DFT results

trigonal TaNb2Si9C12 [P31m, trigonal] / GFN1-xTB (tight binding) / cell volume V (24 atoms) 286.4 Å³
rhombohedral MgCoO2 [R-3m, rhombohedral] / r2SCAN+U / cell volume V (hexagonal axes) 113.9 Å³ / number of atoms in the cell 12